Calculated properties

| formula | space group | case | lab value | theory | remark | result |
|---|---|---|---|---|---|---|
| L12 ZrRh3 | Pm-3m | +3.6% biaxial strain in the (111) plane | - | PET-MAD-S 1.6 (machine-learned potential) | - | lowest q = 0 optical phonon frequency ν_opt (minus sign if imaginary) 111.3 cm⁻¹ |
| ThOSe | P4/nmm | (100) surface plane | - | r2SCAN+rVV10 | - | surface ionization energy (IE) calculated with a semilocal XC functional 4.38 eV; surface electron affinity χ from a semilocal functional 3.21 eV |
| EuMoF6 | R-3 | - | - | r2SCAN+U | - | Mo-site V_zz -3.38 ×10²¹ V/m²; η_Q(Mo) 0.37; absolute value of the nuclear quadrupole coupling constant of molybdenum 1.80 MHz; position of the highest-frequency peak in the molybdenum NQR spectrum 0.526 MHz; F-site V_zz 8.07 ×10²¹ V/m²; η_Q(F) 0.17 |
| MgCr2O4 | Fd-3m | - | formation enthalpy = -1784.1 kJ/mol (298 K) | MS2 | - | enthalpy of formation -2.54 eV/atom |
| BaZn2GaGe | I4mm | - | - | r2SCAN | - | imaginary part of the dielectric constant due to interband transitions at 0.5 eV 38; imaginary part of the dielectric constant due to interband transitions at 0.75 eV 21; imaginary part of the dielectric constant due to interband transitions at 1 eV 13; imaginary part of the dielectric constant due to interband transitions at 1.25 eV 16; imaginary part of the dielectric constant due to interband transitions at 1.5 eV 17; imaginary part of the dielectric constant due to interband transitions at 2 eV 17 |
| hexagonal perovskite BaVS3 | - | - | - | r2SCAN | - | relative change in magnetic moment per unit volumetric strain, (dM/M)/(dV/V) 0.56; K 50.2 GPa |
| Ce2SiS5 | P21/c | - | - | r2SCAN | - | volume magnetization μ_0M 0.032 T |
| RuIrZnGa | F-43m | Mössbauer hyperfine parameters of 193Ir | - | r2SCAN | - | chemical isomer shift of Ir relative to iridium metal -0.90 mm/s; iridium quadrupole splitting Δ 0.00 mm/s |
| Ta2Nb2Tc | I4/mmm | - | - | r2SCAN | - | plasma frequency 6.69 eV; root-mean-square Fermi velocity 6.41 ×10⁵ m/s; figure of merit ρ_0λ 7.39 ×10⁻¹⁶ Ω m²; lowest Drude plasma frequency 5.35 eV; largest principal plasma frequency 7.27 eV; resistivity–mean free path product along the best axis 6.20 ×10⁻¹⁶ Ω m² |
| Ba2OF2 | P42/mcm | - | - | r2SCAN | - | ab-plane effective electron mass 0.72 m0; c-axis electron effective mass 0.55 m0 |
| double perovskite Ba2ZnMoO6 | - | Zn_Ba, in the growth environment that most promotes this defect | - | r2SCAN with HSE06 band edges | - | formation energy with the Fermi level at midgap 2.89 eV |
| Sc2PtGa3 | P3m1 | - | - | PBEsol | - | elastic stiffness c33 91.47 GPa; elastic stiffness c44 61.06 GPa; Poisson's ratio (Voigt–Reuss–Hill average) 0.295; polycrystalline longitudinal sound velocity 4.512 km s⁻¹; aggregate shear-wave velocity V_S 2.434 km s⁻¹; Debye temperature derived from elastic moduli 312.3 K |
| AmCm(PO4)2 | I-4m2 | - | - | r2SCAN | - | shortest P–O bond length 1.54 Å; shortest Am–O bond length 2.41 Å; Cm–O nearest-neighbor distance 2.41 Å |
| zircon-type LuVO4 | I41/amd | - | density = 6.23 g/cm³ (zircon type), a = 7, c = 6.21 Å (ZrSiO4 type) | r2SCAN | - | D_calc 6.248 g cm⁻³; mean NN distance 1.800 Å; length of lattice vector a 7.033 Å; cell parameter along the c axis 6.230 Å; average distance from the Lu site to its 8 nearest neighbors 2.331 Å |
| AgZn2GaSe4 | I-42m | Ga_Zn, in the growth environment that most promotes this defect | - | r2SCAN with HSE06 band edges | - | defect formation energy of the +1 charge state for E_F at the valence band edge -0.72 eV; defect formation energy of the 0 charge state for E_F at the valence band edge 1.09 eV; defect formation energy of the -1 charge state for E_F at the valence band edge 3.37 eV |
| Ca4BiAsBr2 | P2/m | - | - | r2SCAN+rVV10 shifted to the HSE06 gap | - | RI (long-wavelength limit) 2.51; clamped-ion dielectric permittivity ε(∞) 6.30; index of refraction at 589 nm 2.90; static electronic birefringence 0.092; birefringence (λ = 589 nm) 0.368; photon energy at which the direct absorption coefficient reaches 1 μm⁻¹ 1.41 eV |
| Ba2ScSnO6 | Fm-3m | - | - | r2SCAN | - | average Bader volume per Ba atom 22.2 Å3; average Bader volume per Sc atom 8.2 Å3; average Bader volume per Sn atom 9.5 Å3; average Bader volume per O atom 13.6 Å3 |
| Ti4Pd4Zn | I4/mmm | - | - | r2SCAN | - | average imaginary part of the interband relative permittivity (800–2500 nm) 44 |
| W3Cr | Pm-3n | - | - | PBEsol | without LO-TO splitting | highest optical phonon frequency at Γ 289 cm⁻¹ |
| Cd4SnSe5 | I4/mmm | +2% uniaxial strain along [110], other dimensions held | - | HISS | - | computed electronic band gap 0.00 eV |
| Ti5Si3 | P63/mcm | dilute Bi solute | - | r2SCAN | it replaces Si | solution energy at the solubility limit 0.88 eV; volume change 12.1 Å³ per solute atom |
| NiAsP | P213 | - | - | OFR2 | - | magnetic moment 0.00 μ_B/atom |
| P4/mbm Hf3Si2(100) on Fm-3m CaO(100) | - | - | - | r2SCAN+rVV10 | this method failed a lab check: work of separation | work of separation W_sep 1.25 J m⁻² |
| Zn2Zr3O8 | C2/m | - | - | rigid-ion Morse (force field) | - | lowest q = 0 optical phonon frequency ν_opt (minus sign if imaginary) 99.89 cm⁻¹ |